According to r2SCAN, ThAsSe (P4/nmm) has a volume of the conventional unit cell (6 atoms) of 146.6 Å³ and a volume per atom of 24.43 Å³.
According to r2SCAN, Mo (Im-3m) has a unit-cell volume (2 atoms) of 31.41 Å³.
At the PET-OMat-S (machine-learned potential) level, MgAg₂ (#12) shows a volume of the conventional unit cell of 221.1 Å³, a number of formula units Z of 4 and a volume per atom of 18.43 Å³.
At the r2SCAN level, DyZr₃N₂ (#51) shows a unit-cell volume of 839.5 Å³, a number of atoms in the cell of 48 and a volume per atom of 17.49 Å³.
According to r2SCAN+rVV10, K₃GeTe₃ (#15) has a unit cell volume of 2055 Å³ and a number of atoms in the cell of 56.
According to r2SCAN, YTa₂N₄ (#62) has a unit cell volume (Z = 4) of 327.9 Å³.
According to r2SCAN, Hf₄RuOs₃ (#139) has a volume of the conventional unit cell (16 atoms) of 272.2 Å³.
At the revPBE level, rock-salt NbC (Fm-3m) shows a unit cell volume (8 atoms) of 91.37 Å³.
According to r2SCAN+SOC, Zr₃AlSe (#63) has a volume of the unit cell of 430.3 Å³ and a number of formula units Z of 4.
At the PBEsol level, MnPdCo₅Ni (#38) shows a volume of the unit cell of 180.3 Å³ and a number of atoms in the cell of 16.
At the PBEsol+D3(BJ) level, Be₅Se₂Te₃ (#119) shows a volume of the unit cell of 385.5 Å³ and a number of formula units Z of 2.
According to MACE-MPA-0 (machine-learned potential), Ge₂N₂O (#12) has a unit cell volume (20 atoms) of 214.1 Å³.
According to r2SCAN, Ga₂TeSSe (#9) has a volume of the conventional unit cell (20 atoms) of 578.8 Å³ and a volume per atom of 28.94 Å³.
At the r2SCAN level, Sc₂IrSi₂ (#127) shows a cell volume of 164.8 Å³ and a number of formula units Z of 2.
According to PBE+D3, TiAl3-type VPt₃ has a unit cell volume of 115.9 Å³ and a number of formula units Z of 2.
According to r2SCAN, Yb₄Mn₂Sn₅ (#12) has a conventional cell volume (Z = 2) of 556.2 Å³.
According to r2SCAN, ZrCu₂Al₃ (#191) has a cell volume (6 atoms) of 92.04 Å³.
At the r2SCAN level, W₃ReO₁₂ (#107) shows a unit cell volume of 441.4 Å³, a number of atoms in the cell of 32 and a volume per atom of 13.79 Å³.
According to r2SCAN, Sn (Pm-3m) has a cell volume (1 atom) of 28.64 Å³.
According to r2SCAN, Li₂CaSnO₄ (#121) has a unit cell volume (16 atoms) of 189.0 Å³.
At the PBE level, BiInS2Te (Imm2) shows a volume of the unit cell (Z = 4) of 784.9 Å³.
At the r2SCAN+rVV10 level, BaCaSnSb₂ (#36) shows a volume of the unit cell of 698.8 Å³ and a number of atoms in the cell of 20.
At the PBE level, sulvanite-type copper tantalum selenide (#215) shows a unit-cell volume of 188.9 Å³, a number of formula units Z of 1 and a volume per atom of 23.61 Å³.
At the PBE+D3(BJ) level, V2SSe3 (P3m1) shows a unit cell volume of 111.5 Å³ and a number of atoms in the cell of 6.
According to optB86b-vdW, HgO (P63mc) has a unit cell volume of 70.36 Å³ and a number of atoms in the cell of 4.
According to r2SCAN+U, LaCrF₆ (#166) has a unit cell volume (hexagonal axes) of 292.1 Å³ and a number of formula units Z of 3.
At the GAM level, CaAgAuIn (#216) shows a unit cell volume of 369.2 Å³ and a number of atoms in the cell of 16.
At the rVV10 level, ZnIn₂P₂I₂ (#160) shows a volume of the conventional unit cell (hexagonal axes) of 1304 Å³, a number of formula units Z of 6 and a volume per atom of 31.04 Å³.
At the HSE06 level, La₂PtO₄ (#139) shows a volume of the conventional unit cell of 207.9 Å³ and a number of atoms in the cell of 14.
According to PBEsol, Ga₂AlAs₃ (#6) has a volume of the unit cell (Z = 2) of 272.8 Å³ and a volume per atom of 22.73 Å³.
According to HSE06, KYS₂ (#164) has a unit cell volume of 105.0 Å³, a number of atoms in the cell of 4 and a volume per atom of 26.24 Å³.
At the r2SCAN level, yttrium orthoaluminate (#11) shows a unit cell volume of 133.8 Å³, a number of formula units Z of 2 and a volume per atom of 13.38 Å³.